GGA-PBEsol predicts that delafossite ScCuO2 (No. 166) has a unit cell volume (hexagonal axes, Z = 3) of 151.0 Å³.
r²SCAN predicts that monoclinic SrFe2Ge2 (No. 12) has a unit cell volume of 186.6 Å³ and a number of atoms in the cell of 10.
PBE+D3(BJ) gives trigonal ReSSe (No. 164) a unit cell volume (6 atoms) of 107.5 Å³ and a volume per atom of 17.92 Å³.
r²SCAN predicts that monoclinic TiSiN2O (No. 4) has a unit cell volume (Z = 2) of 140.4 Å³.
r²SCAN gives NbSiSe (P4/nmm) a unit cell volume of 114.5 Å³ and a number of formula units Z of 2.
r²SCAN predicts that trigonal Zn32Ta15NbO72 (No. 143) has a unit cell volume (120 atoms) of 1312 Å³.
r2SCAN+SOC gives tetragonal NbTi2AlB (No. 123) a unit cell volume (5 atoms) of 78.55 Å³.
rigid-ion Morse (force field) predicts that cubic calcium stannate has a unit cell volume (Z = 1) of 64.70 Å³.
OFR2 gives tetragonal Ti2CrN3 (No. 139) a unit cell volume (12 atoms) of 110.3 Å³.
r2SCAN+rVV10 gives tetragonal SiSe (silicon monoselenide) (No. 115) a unit cell volume (80 atoms) of 1882 Å³.
r²SCAN gives orthorhombic YRuB2 (No. 62) a unit cell volume (Z = 4) of 198.9 Å³ and a volume per atom of 12.43 Å³.
SevenNet-0 (machine-learned potential) gives orthorhombic ordered CdS0.5Se0.5 (No. 70) a unit cell volume of 715.1 Å³ and a number of atoms in the cell of 32.
HSE predicts that monoclinic YAlGe (No. 11) has a unit cell volume of 121.5 Å³ and a number of atoms in the cell of 6.
HSE gives hexagonal TiP (titanium phosphide) (No. 187) a unit cell volume (2 atoms) of 31.10 Å³.
PET-OMAD-S (machine-learned potential) predicts that orthorhombic ScTaCdAs (No. 59) has a unit cell volume (Z = 2) of 159.7 Å³.
r²SCAN predicts that monoclinic Ni5Zn3Al2 (No. 12) has a unit cell volume (Z = 2) of 233.0 Å³ and a volume per atom of 11.65 Å³.
EAM (force field) predicts that orthorhombic PtNiCu2 (No. 25) has a unit cell volume of 47.06 Å³ and a number of atoms in the cell of 4.
r²SCAN predicts that tetragonal ZrNb2W (No. 123) has a unit cell volume (4 atoms) of 74.28 Å³.
BEEF-vdW predicts that tetragonal SrZn2InGe (No. 107) has a unit cell volume of 235.4 Å³ and a number of atoms in the cell of 10.
r²SCAN gives ZnCo2S4 (Pnma) a unit cell volume of 433.7 Å³, a number of formula units Z of 4 and a volume per atom of 15.49 Å³.
GGA-PBEsol predicts that tetragonal PrTeF (No. 129) has a unit cell volume (6 atoms) of 129.8 Å³.
r2SCAN+U gives orthorhombic Ti2Ge2O5 (No. 17) a unit cell volume of 948.2 Å³, a number of atoms in the cell of 72 and a volume per atom of 13.17 Å³.
SevenNet-l3i5 (machine-learned potential) predicts that rhombohedral Ca4ZnO5 (No. 166) has a unit cell volume (hexagonal axes, 30 atoms) of 398.4 Å³.
LDA gives FePtNi2 (Pmmm) a unit cell volume (Z = 1) of 46.40 Å³ and a volume per atom of 11.60 Å³.
r²SCAN predicts that orthorhombic Ag2ZrGa (No. 51) has a unit cell volume of 292.5 Å³, a number of formula units Z of 4 and a volume per atom of 18.28 Å³.
r²SCAN gives cubic TaPt (No. 221) a unit cell volume (2 atoms) of 33.70 Å³.
r²SCAN predicts that monoclinic Zn2Ge2AsP3 (No. 5) has a unit cell volume of 328.1 Å³ and a number of formula units Z of 2.
HSE gives monoclinic Mg3WN4 (No. 12) a unit cell volume (32 atoms) of 385.9 Å³.
r²SCAN predicts that rhombohedral ZrTa2C2 (No. 166) has a unit cell volume (hexagonal axes) of 202.3 Å³ and a number of formula units Z of 3.
r²SCAN predicts that rock-salt ScAs (Fm-3m) has a unit cell volume of 164.1 Å³ and a number of formula units Z of 4.
GGA-PBE gives rhombohedral Li8MgGe (No. 160) a unit cell volume (hexagonal axes, Z = 3) of 535.2 Å³ and a volume per atom of 17.84 Å³.
MACE-MPA-0 (machine-learned potential) predicts that orthorhombic ordered Si0.5Sn0.5 (No. 38) has a unit cell volume of 440.2 Å³ and a number of atoms in the cell of 16.